First-principles data

Ac₃MnAlS₇ (space group #173) by r2SCAN -> E_above_hull 0.0 meV per atom, atomization energy per atom 5.27 eV per atom, ρ 5.51 g/cm3, formation energy E$_{f}$ calculated with spin–orbit coupling (SOC) -2.096 eV per atom
monoclinic AgSn$_{2}$GeSe$_{4}$ (space group P2/m, monoclinic) by r2SCAN -> Ag 4d contribution to N(E$_{F}$) in states per eV per Ag atom 0.10, Sn 5s contribution to N(E$_{F}$) in states per eV per Sn atom 0.24, Sn 5p contribution to N(E$_{F}$) in states per eV per Sn atom 0.074, Ge 4s contribution to N(E$_{F}$) in states per eV per Ge atom 0.075, Ge 4p contribution to N(E$_{F}$) in states per eV per Ge atom 0.12, Se 4p contribution to N(E$_{F}$) in states per eV per Se atom 0.31
tetragonal Pb$_{3}$Ti$_{2}$O$_{7}$ (space group I4/mmm, tetragonal) by r2SCAN -> bandgap pressure coefficient α$_{P}$ -18.0 meV/GPa, calculated dE_g/d ln V 2.59 eV, calculated direct band gap deformation potential ∂E$_{g}$,dir/∂ln V 2.02 eV, K 144 GPa
MoGeSi (space group I4mm), (101) surface by r2SCAN -> E$_{surf}$ 1.96 J/m²
paramontroseite vanadium(IV) oxide (space group Pnma, orthorhombic), biaxial ε$_{∥}$ = -2.4%, (010) plane by r2SCAN -> calculated band-gap energy 0.00 eV; vs lab value: unstrained VO2 (monoclinic M): band gap = 0.7 eV (approximate, insulating low-temperature phase)
tetragonal CaNi$_{2}$As$_{2}$ (space group I4/mmm, tetragonal) by r2SCAN -> product of resistivity and electron mean free path along the least favourable axis 14.4 ×10⁻¹⁶ Ω m²
orthorhombic Cd$_{4}$OS$_{3}$ (space group Pmn2$_{1}$, orthorhombic), (100)-oriented surface, outermost layer Cd$_{2}$OS, subsurface Cd, from the bulk band edges by r2SCAN -> surface EA 4.77 eV
tetragonal YMg$_{12}$ (space group I4/mmm, tetragonal) by r2SCAN -> Y 4d contribution to N(E$_{F}$) in states per eV per Y atom 1.26
K3NaTc2O8 (space group C2/m) by r2SCAN -> average QTAIM charge of K 0.88 e, average QTAIM charge of Na 0.89 e, average QTAIM charge of Tc 2.34 e, average QTAIM charge of O -1.03 e
SrNiCu2 (space group R3m) by r2SCAN (remark: without LO-TO splitting) -> maximum zone-center phonon frequency (no LO-TO splitting) 255 cm^-1
trigonal Hf$_{2}$Sn$_{2}$S$_{5}$Se$_{3}$ (space group P3m1, trigonal), aluminum dopant on a tin site (next to 3 S and 3 Se), 1/6 substitution by r2SCAN (remark: doubtful) -> total spin magnetic moment of the cell 0.228 Bohr magnetons, largest atomic spin magnetic moment 0.034 Bohr magnetons
triclinic C$_{6}$H$_{14}$Cl$_{2}$N$_{2}$O$_{2}$Zn (space group P-1, triclinic) by r2SCAN+rVV10 -> hole mass 20° off the ab-plane normal 9.1 m_e, hole effective mass at 20° from [1−10] 33 m_e
orthorhombic YRhSn$_{2}$ (space group Cmcm, orthorhombic), 119Sn nuclear gamma resonance (NGR) spectrum by r2SCAN -> tin isomer shift referenced to SnO$_{2}$ or CaSnO$_{3}$ 1.81 mm/s, quadrupolar splitting for Sn -1.26 mm/s, principal component of the electric field gradient at the tin site 14.5 ×10²¹ V/m², η of the EFG at Sn 0.57
NbPdBi (space group I4/mmm) by r2SCAN -> principal component of the electric field gradient at the niobium site -7.45 ×10²¹ V/m², η of the EFG at Nb 0.05, absolute value of the nuclear quadrupole coupling constant of niobium 57.6 MHz, highest Nb NQR frequency 9.60 MHz, principal component of the electric field gradient at the palladium site 0.67 ×10²¹ V/m², η of the EFG at Pd 0.00
tetragonal Ti$_{2}$WIn (space group P4/mmm, tetragonal), under uniaxial strain of +1% in the [110] direction by HSE06 (remark: without LO-TO splitting) -> maximum zone-center phonon frequency (no LO-TO splitting) 306 cm^-1
rhombohedral BaAlF$_{6}$ (space group R-3m, rhombohedral) by r2SCAN -> log-log slope of magnetic moment versus volume 0.07, K 61.3 GPa
GeSb$_{2}$Se$_{4}$, isolated sheet, bilayer, one layer rotated by 180°, Se directly above Ge by r2SCAN+rVV10 -> bilayer binding energy 0.306 J/m²
BaAg5Ga2 (space group Immm) by r2SCAN -> shear modulus 19.0 GPa, Young's modulus E 51.8 GPa, Poisson's ratio (μ) 0.36, ρ 7.90 g/cm3, K 62.4 GPa, elastic anisotropy (universal index) 1.2
rhombohedral Rh$_{3}$Te$_{8}$ (space group R-3, rhombohedral) by PBEsol+SOC -> SC gap 0.033 meV, superconducting London penetration depth 94 nm, coherence length ξ 1800 nm, phonon-enhanced Sommerfeld coefficient 13 mJ/(K² mol of formula units), N(E$_{F}$) for both spins 0.35 per eV per atom, ħω_p 2.5 eV
monoclinic N$_{2}$O$_{4}$ (dinitrogen tetraoxide) (space group P2$_{1}$/c, monoclinic) by r2SCAN+rVV10 -> effective mass of electrons 5.10 m_e
tetragonal CH$_{3}$EuO$_{7}$S (space group P4$_{1}$, tetragonal) by r2SCAN+rVV10 shifted to the HSE06 gap -> direct-transition absorption onset at α = 1 × 10⁴ cm⁻¹ 2.84 eV, calculated absorption edge offset above E$_{g}$ 0.01 eV, direct-transition absorption onset at α = 10 × 10⁴ cm⁻¹ 2.85 eV, direct optical absorption coefficient α at λ = 589 nm 0.00 per μm, theoretical maximum power conversion efficiency of a 0.5 μm thick solar cell from direct absorption 6.6 %
Rb2RuBr6 (space group Fm-3m) by HSE06 -> calculated direct band gap 1.67 eV
orthorhombic Mg$_{2}$Pd$_{5}$In (space group Pbam, orthorhombic) by r2SCAN -> ε$_{1}$ at 633 nm -11, imaginary part of the relative permittivity at 633 nm 19
tetragonal KAgC$_{2}$ (space group P4/mmm, tetragonal), biaxial ε$_{∥}$ = -0.75%, (110) plane by LDA -> volume 21.7 Å3/atom
tetragonal Zn$_{2}$OSe (space group P4$_{1}$2$_{1}$2, tetragonal) by r2SCAN+rVV10 -> calculated band-gap energy 1.26 eV
orthorhombic Y$_{3}$TaO$_{7}$ (space group C222$_{1}$, orthorhombic), (011)-oriented surface, outermost layer 2 O, subsurface O, from the bulk band edges by HSE06 -> surface EA 2.08 eV
NaBe2(BO3)F2 (space group C2) by r2SCAN -> upper bound on the polarization switching barrier 219 meV per atom, potential-well depth of the polar phase (upper limit) 45.6 meV per atom, nonpolar reference energy per atom above the polar state 138 meV per atom
Sr3(BO3)2 (space group R-3c) by r2SCAN -> ΔH$_{f}$ -3.10 eV per atom
C14 CeOs2 (space group P63/mmc) by PBEsol+SOC -> superconducting T$_{c}$ for a Coulomb pseudopotential of 0.10 2.3 K, superconducting T$_{c}$ for a Coulomb pseudopotential of 0.16 0.99 K
orthorhombic Rb$_{2}$Te$_{3}$ (space group Pnma, orthorhombic) by HSE06 -> aa component of the lattice thermal conductivity tensor at 300 K (phonon Boltzmann equation, DFT-HSE06) 0.35 W m⁻¹ K⁻¹, lattice thermal conductivity along the b axis at 300 K from the Boltzmann transport equation with HSE06 0.34 W m⁻¹ K⁻¹, c-axis κ$_{l}$ at T = 300 K obtained by solving the BTE at the HSE06 level 0.24 W m⁻¹ K⁻¹, Λ$_{50}$ at 300 K (phonon BTE, HSE06) 5.6 nm, average isotopically pure lattice thermal conductivity at 300 K (BTE, HSE06) 0.31 W m⁻¹ K⁻¹, fractional four-phonon scattering rate Γ$_{4}$/Γ$_{tot}$ of heat-carrying phonons at 300 K from the HSE06 Boltzmann transport equation (BTE) 15.9 %
cubic Ba (elemental barium) (space group Im-3m, cubic), biaxial ε$_{∥}$ = -1.5%, (001) plane by r2SCAN -> bulk resistivity at room temperature 25.0 μΩ cm; vs lab value: unstrained Ba (Im-3m): resistivity = 34.3 μΩ cm (300 K, 99.5% purity)
orthorhombic YAl$_{2}$N$_{3}$ (space group Cmc2$_{1}$, orthorhombic) by r2SCAN -> largest squared electromechanical coupling factor for thickness-shear vibration 9.2 %, largest effective transverse piezoelectric coefficient of a clamped film 1.56 C/m2, maximum piezoelectric energy-harvesting figure of merit (FOM) 15.7 GPa